Cu<sub>2</sub>Ga<sub>2</sub>TeS<sub>3</sub> (space group C2), Tm substituting for Cu | r²SCAN with HSE06 band edges (remark: further charges may be stable) | ZPL position for hole capture by a center of charge +1: 1.04 eV | reorganization energy for hole capture by the q = +1 defect: 0.56 eV | average vibrational quantum for hole capture by a center of charge +1: 19 meV | Huang–Rhys factor (lower bound) for hole capture in the +1 charge state: 29.8 | classical hole capture barrier (q = +1): 0.10 eV | Eem (radiative h⁺ capture, initial charge +1): 0.48 eV
pyrite-type PtSb2 (space group Pa-3) | r2SCAN | atomisation energy per atom: 4.12 eV per atom
K2Cd2TeO6 (space group C2/m) | r2SCAN | incompressibility: 72 GPa
LiAl7 (space group P4/mmm) | anisotropic Eliashberg theory in r²SCAN | superconducting transition temperature from anisotropic Eliashberg theory in r2SCAN, including any correction for spin-orbit coupling: 0.8 K
MgAg2SnTe4 (space group Fmm2) | PBEsol+D3(BJ) (remark: doubtful: it includes the strain energy of another functional's geometry) | relative energy vs. I-4 ordering: 4.615 meV atom⁻¹
MnFeS2 (space group P-4m2) | r²SCAN+rVV10 | heat of formation: -0.7 eV per atom
Ca3AsBr3 (space group Pm-3m), (100) surface, ending in Ca2AsBr over CaBr2 and, on the other side, ending in CaBr2 over Ca2AsBr | r²SCAN+rVV10 | average surface energy: 0.44 J m-2 | azimuthally averaged mean surface stress (tensile > 0): 0.7 N/m
Na2CdGe2S6 (space group Cc) | r2SCAN | C44: 16.2 GPa | C55: 9.7 GPa | C66: 14.3 GPa | C15: 0.2 GPa | C25: 3.0 GPa | C35: 1.3 GPa
Hf2Ag (space group I4/mmm) | r2SCAN | maximum ρλ over the transport axes: 24.9 ×10⁻¹⁶ Ω m²
sulvanite-type Cu3TaTe4, tellurium vacancy (V_Te) | r²SCAN+rVV10 with HSE06 band edges | zero-phonon line for electron capture in charge state +1: 1.23 eV | lattice relaxation energy for electron capture by the +1 charge state: 0.45 eV | average phonon energy ⟨ħω⟩ for electron trapping at a defect of charge +1: 7 meV | lower limit on the Huang–Rhys factor for electron capture by a center of charge +1: 63.5 | classical NMP barrier (e⁻ capture, initial charge state +1): 0.34 eV | photoluminescence peak energy for radiative recombination of a conduction-band electron with the defect in charge state +1: 0.78 eV
La2SiO4Se (space group Pbcm), Se vacancy | r²SCAN with HSE06 band edges (remark: further charges may be stable) | FWHM at 300 K of the luminescence from hole capture by a centre of charge +1: 0.47 eV
Si, carbon–bismuth complex (C_i–Bi_Si) | HSE06 | spin magnetic moment in the +1 charge state: 0 μB
CuIn3As2Se2 (space group P-4m2) | r²SCAN+rVV10 | density of states at the Fermi energy: 0.004 per eV per atom
ZrMo2O8 (space group C2/c) | the Bethe-Salpeter equation for an X-ray absorption spectrum (on r²SCAN's bands) (remark: at one of O's 4 sites) | O K-edge XANES first-peak cross section (BSE): 1.21 Mb
CdMnGeO4 (space group Pnma) | r²SCAN+U+rVV10 | crystal density: 5.65 g cm⁻³ | formation energy with respect to competing phases: 10 meV atom⁻¹
Zr2CrPd (space group P4/mmm) | r²SCAN + spin-orbit coupling | total spin magnetisation (μ₀M_spin): 0.21 T